Simulation summary

- Cd5ZnO6 (C2/m): HSE06 + spin-orbit coupling undoped electrical conductivity over relaxation time along the best-conducting direction at 600 K 0.00066 ×10¹⁸ per Ω m s, undoped electrical conductivity over relaxation time along the best-conducting direction at 900 K 0.033 ×10¹⁸ per Ω m s, undoped electrical conductivity over relaxation time along the second principal axis at 600 K 0.00064 ×10¹⁸ per Ω m s, undoped electrical conductivity over relaxation time along the second principal axis at 900 K 0.032 ×10¹⁸ per Ω m s, relaxation-time-normalized conductivity at 600 K (undoped, third-highest principal value) 0.00061 ×10¹⁸ per Ω m s, relaxation-time-normalized conductivity at 900 K (undoped, third-highest principal value) 0.031 ×10¹⁸ per Ω m s
- tetragonal AgGa5Se4S4 (P-42m): HSE06 + spin-orbit coupling undoped electrical conductivity over relaxation time at 900 K 0.00083 ×10¹⁸ per Ω m s
- Cd2SnSiAs4 (I-42m): r2SCAN + spin-orbit coupling (remark: The undoped crystal's own electrons and holes change the coefficient by 10 μV/K or more up to 10¹⁹ per cm³ at 300 K, up to 10²⁰ at 600 K and up to 10²⁰ at 900 K, and the second set's often at heavier doping and lower temperature too. Those values, of which some even have their sign reversed, hang on the gap, and on giving electrons and holes the same relaxation time. r2SCAN usually makes a gap too narrow) undoped electrical conductivity over relaxation time at 300 K 1.2 ×10¹⁸ per Ω m s, undoped electrical conductivity over relaxation time at 600 K 4.5 ×10¹⁸ per Ω m s, undoped electrical conductivity over relaxation time at 900 K 9.1 ×10¹⁸ per Ω m s
- monoclinic Hf2TeS6 (C2/m): HSE06 + spin-orbit coupling undoped electrical conductivity over relaxation time along the best-conducting direction at 900 K 0.00044 ×10¹⁸ per Ω m s, undoped electrical conductivity over relaxation time along the second principal axis at 900 K 0.00023 ×10¹⁸ per Ω m s, relaxation-time-normalized conductivity at 900 K (undoped, third-highest principal value) 4.9e-05 ×10¹⁸ per Ω m s
- orthorhombic Ca3Ga2As4 (Pnnm): r2SCAN + spin-orbit coupling (remark: The undoped crystal's own electrons and holes change the coefficient by 10 μV/K or more up to 10¹⁸ per cm³ at 600 K and up to 10¹⁹ at 900 K, and the second set's often at heavier doping and lower temperature too. Those values, of which some even have their sign reversed, hang on the gap, and on giving electrons and holes the same relaxation time. r2SCAN usually makes a gap too narrow. HSE06 gives these bands a gap of 0.77 eV) undoped electrical conductivity over relaxation time at 300 K 2.8e-05 ×10¹⁸ per Ω m s, undoped electrical conductivity over relaxation time at 600 K 0.015 ×10¹⁸ per Ω m s, undoped electrical conductivity over relaxation time at 900 K 0.18 ×10¹⁸ per Ω m s
- WO3 (P-421m): r2SCAN + spin-orbit coupling conductivity-to-relaxation-time ratio (undoped, a direction, 900 K) 0.0019 ×10¹⁸ per Ω m s, conductivity-to-relaxation-time ratio (undoped, c direction, 900 K) 7.7e-05 ×10¹⁸ per Ω m s
- Sn4GeSe5 (I4): r2SCAN + spin-orbit coupling (remark: The undoped crystal's own electrons and holes change the coefficient by 10 μV/K or more up to 10¹⁹ per cm³ at 600 K and up to 10²⁰ at 900 K, and the second set's often at heavier doping and lower temperature too. Those values hang on the gap, and on giving electrons and holes the same relaxation time. r2SCAN usually makes a gap too narrow. HSE06 gives these bands a gap of 0.34 eV) conductivity-to-relaxation-time ratio (undoped, a direction, 300 K) 0.033 ×10¹⁸ per Ω m s, conductivity-to-relaxation-time ratio (undoped, a direction, 600 K) 1.2 ×10¹⁸ per Ω m s, conductivity-to-relaxation-time ratio (undoped, a direction, 900 K) 4.9 ×10¹⁸ per Ω m s, conductivity-to-relaxation-time ratio (undoped, c direction, 300 K) 0.021 ×10¹⁸ per Ω m s, conductivity-to-relaxation-time ratio (undoped, c direction, 600 K) 0.73 ×10¹⁸ per Ω m s, conductivity-to-relaxation-time ratio (undoped, c direction, 900 K) 3.1 ×10¹⁸ per Ω m s
- hexagonal YbCdGe (P-62m): r2SCAN + spin-orbit coupling (remark: The undoped crystal's own electrons and holes change the coefficient by 10 μV/K or more up to 10²¹ per cm³ at 300 K, up to 10²¹ at 600 K and up to 10²¹ at 900 K, and the second set's often at heavier doping and lower temperature too. Those values, of which some even have their sign reversed, hang on the overlap, and on giving electrons and holes the same relaxation time. r2SCAN can close a real gap) conductivity-to-relaxation-time ratio (undoped, a direction, 300 K) 13 ×10¹⁸ per Ω m s, conductivity-to-relaxation-time ratio (undoped, a direction, 600 K) 45 ×10¹⁸ per Ω m s, conductivity-to-relaxation-time ratio (undoped, a direction, 900 K) 76 ×10¹⁸ per Ω m s, conductivity-to-relaxation-time ratio (undoped, c direction, 300 K) 26 ×10¹⁸ per Ω m s, conductivity-to-relaxation-time ratio (undoped, c direction, 600 K) 69 ×10¹⁸ per Ω m s, conductivity-to-relaxation-time ratio (undoped, c direction, 900 K) 110 ×10¹⁸ per Ω m s
- tetragonal HgZnSe2 (I-42d): r2SCAN + spin-orbit coupling (remark: The undoped crystal's own electrons and holes change the coefficient by 10 μV/K or more up to 10¹⁸ per cm³ at 600 K and up to 10¹⁹ at 900 K, and the second set's often at heavier doping and lower temperature too. Those values, of which some even have their sign reversed, hang on the gap, and on giving electrons and holes the same relaxation time. r2SCAN usually makes a gap too narrow. HSE06 gives these bands a gap of 0.92 eV) conductivity-to-relaxation-time ratio (undoped, a direction, 300 K) 0.00055 ×10¹⁸ per Ω m s, conductivity-to-relaxation-time ratio (undoped, a direction, 600 K) 0.072 ×10¹⁸ per Ω m s, conductivity-to-relaxation-time ratio (undoped, a direction, 900 K) 0.44 ×10¹⁸ per Ω m s, conductivity-to-relaxation-time ratio (undoped, c direction, 300 K) 0.00056 ×10¹⁸ per Ω m s, conductivity-to-relaxation-time ratio (undoped, c direction, 600 K) 0.072 ×10¹⁸ per Ω m s, conductivity-to-relaxation-time ratio (undoped, c direction, 900 K) 0.44 ×10¹⁸ per Ω m s
- HgZnTe2 (Cm): HSE06 + spin-orbit coupling undoped electrical conductivity over relaxation time along the best-conducting direction at 600 K 0.0022 ×10¹⁸ per Ω m s, undoped electrical conductivity over relaxation time along the best-conducting direction at 900 K 0.043 ×10¹⁸ per Ω m s, undoped electrical conductivity over relaxation time along the second principal axis at 600 K 0.0020 ×10¹⁸ per Ω m s, undoped electrical conductivity over relaxation time along the second principal axis at 900 K 0.040 ×10¹⁸ per Ω m s, relaxation-time-normalized conductivity at 600 K (undoped, third-highest principal value) 0.0019 ×10¹⁸ per Ω m s, relaxation-time-normalized conductivity at 900 K (undoped, third-highest principal value) 0.038 ×10¹⁸ per Ω m s
- cubic Li2AuIn (F-43m): r2SCAN + spin-orbit coupling (remark: The undoped crystal's own electrons and holes change the coefficient by 10 μV/K or more up to 10²⁰ per cm³ at 300 K, up to 10²¹ at 600 K and up to 10²¹ at 900 K, and the second set's often at heavier doping and lower temperature too. Those values, of which some even have their sign reversed, hang on the overlap, and on giving electrons and holes the same relaxation time. r2SCAN can close a real gap. HSE06 gives these bands no gap) undoped electrical conductivity over relaxation time at 300 K 1100 ×10¹⁸ per Ω m s, undoped electrical conductivity over relaxation time at 600 K 1100 ×10¹⁸ per Ω m s, undoped electrical conductivity over relaxation time at 900 K 1100 ×10¹⁸ per Ω m s
- SnSiSe4 (P-42c): HSE06 + spin-orbit coupling conductivity-to-relaxation-time ratio (undoped, a direction, 900 K) 0.0063 ×10¹⁸ per Ω m s, conductivity-to-relaxation-time ratio (undoped, c direction, 900 K) 0.0065 ×10¹⁸ per Ω m s
- monoclinic BaSb2 (P2_1/m): r2SCAN + spin-orbit coupling (remark: The undoped crystal's own electrons and holes change the coefficient by 10 μV/K or more up to 10²⁰ per cm³ at 300 K, up to 10²⁰ at 600 K and up to 10²⁰ at 900 K, and the second set's often at heavier doping and lower temperature too. Those values, of which some even have their sign reversed, hang on the overlap, and on giving electrons and holes the same relaxation time. r2SCAN can close a real gap) relaxation-time-normalized conductivity at 300 K (undoped, third-highest principal value) 6.2 ×10¹⁸ per Ω m s, relaxation-time-normalized conductivity at 600 K (undoped, third-highest principal value) 7.0 ×10¹⁸ per Ω m s, relaxation-time-normalized conductivity at 900 K (undoped, third-highest principal value) 9.0 ×10¹⁸ per Ω m s
- tetragonal ThAgPO (P4/nmm): HSE06 + spin-orbit coupling conductivity-to-relaxation-time ratio (undoped, a direction, 300 K) 0.0035 ×10¹⁸ per Ω m s, conductivity-to-relaxation-time ratio (undoped, a direction, 600 K) 0.17 ×10¹⁸ per Ω m s, conductivity-to-relaxation-time ratio (undoped, a direction, 900 K) 0.79 ×10¹⁸ per Ω m s, conductivity-to-relaxation-time ratio (undoped, c direction, 300 K) 0.00079 ×10¹⁸ per Ω m s, conductivity-to-relaxation-time ratio (undoped, c direction, 600 K) 0.039 ×10¹⁸ per Ω m s, conductivity-to-relaxation-time ratio (undoped, c direction, 900 K) 0.18 ×10¹⁸ per Ω m s
- monoclinic Cu2ZnSiSe2S2 (C2): r2SCAN + spin-orbit coupling undoped electrical conductivity over relaxation time at 900 K 0.0039 ×10¹⁸ per Ω m s
- Bi2Sn5S8 (P-3m1): HSE06 + spin-orbit coupling conductivity-to-relaxation-time ratio (undoped, a direction, 300 K) 3.8 ×10¹⁸ per Ω m s, conductivity-to-relaxation-time ratio (undoped, a direction, 600 K) 6.9 ×10¹⁸ per Ω m s, conductivity-to-relaxation-time ratio (undoped, a direction, 900 K) 10 ×10¹⁸ per Ω m s
- monoclinic GeSiSe3 (C2/m): r2SCAN + spin-orbit coupling (remark: The undoped crystal's own electrons and holes change the coefficient by 10 μV/K or more up to 10¹⁸ per cm³ at 900 K, and the second set's often at heavier doping and lower temperature too. Those values hang on the gap, and on giving electrons and holes the same relaxation time. r2SCAN usually makes a gap too narrow. HSE06 gives these bands a gap of 1.55 eV) undoped electrical conductivity over relaxation time at 600 K 0.00022 ×10¹⁸ per Ω m s, undoped electrical conductivity over relaxation time at 900 K 0.012 ×10¹⁸ per Ω m s
- orthorhombic Y3AlC3 (Pmma): HSE06 + spin-orbit coupling conductivity-to-relaxation-time ratio (undoped, a direction, 300 K) 300 ×10¹⁸ per Ω m s, conductivity-to-relaxation-time ratio (undoped, a direction, 600 K) 300 ×10¹⁸ per Ω m s, conductivity-to-relaxation-time ratio (undoped, a direction, 900 K) 290 ×10¹⁸ per Ω m s, σbb/τ at zero doping and T = 300 K 330 ×10¹⁸ per Ω m s, σbb/τ at zero doping and T = 600 K 320 ×10¹⁸ per Ω m s, σbb/τ at zero doping and T = 900 K 320 ×10¹⁸ per Ω m s
- monoclinic HgGeSe (C2/m): HSE06 + spin-orbit coupling undoped electrical conductivity over relaxation time along the best-conducting direction at 300 K 140 ×10¹⁸ per Ω m s, undoped electrical conductivity over relaxation time along the best-conducting direction at 600 K 140 ×10¹⁸ per Ω m s, undoped electrical conductivity over relaxation time along the best-conducting direction at 900 K 140 ×10¹⁸ per Ω m s, undoped electrical conductivity over relaxation time along the second principal axis at 300 K 53 ×10¹⁸ per Ω m s, undoped electrical conductivity over relaxation time along the second principal axis at 600 K 54 ×10¹⁸ per Ω m s, undoped electrical conductivity over relaxation time along the second principal axis at 900 K 57 ×10¹⁸ per Ω m s
- tetragonal MgCdSn2P4 (I-4): r2SCAN + spin-orbit coupling conductivity-to-relaxation-time ratio (undoped, a direction, 900 K) 0.0012 ×10¹⁸ per Ω m s, conductivity-to-relaxation-time ratio (undoped, c direction, 900 K) 0.0011 ×10¹⁸ per Ω m s
- tetragonal TlSe (I4/mcm): r2SCAN + spin-orbit coupling (remark: The undoped crystal's own electrons and holes change the coefficient by 10 μV/K or more up to 10¹⁸ per cm³ at 300 K, up to 10¹⁹ at 600 K and up to 10²⁰ at 900 K, and the second set's often at heavier doping and lower temperature too. Those values, of which some even have their sign reversed, hang on the gap, and on giving electrons and holes the same relaxation time. r2SCAN usually makes a gap too narrow. HSE06 gives these bands a gap of 0.44 eV) undoped electrical conductivity over relaxation time at 300 K 0.14 ×10¹⁸ per Ω m s, undoped electrical conductivity over relaxation time at 600 K 1.3 ×10¹⁸ per Ω m s, undoped electrical conductivity over relaxation time at 900 K 3.4 ×10¹⁸ per Ω m s
- Th2N2Te (I4/mmm): r2SCAN + spin-orbit coupling conductivity-to-relaxation-time ratio (undoped, a direction, 900 K) 0.00028 ×10¹⁸ per Ω m s, conductivity-to-relaxation-time ratio (undoped, c direction, 900 K) 7.6e-05 ×10¹⁸ per Ω m s
- AlTe (P63/mmc): HSE06 + spin-orbit coupling undoped electrical conductivity over relaxation time at 900 K 0.0021 ×10¹⁸ per Ω m s
- triclinic CuP10 (P-1): HSE06 + spin-orbit coupling undoped electrical conductivity over relaxation time along the best-conducting direction at 900 K 0.00076 ×10¹⁸ per Ω m s, undoped electrical conductivity over relaxation time along the second principal axis at 900 K 0.00036 ×10¹⁸ per Ω m s, relaxation-time-normalized conductivity at 900 K (undoped, third-highest principal value) 0.00014 ×10¹⁸ per Ω m s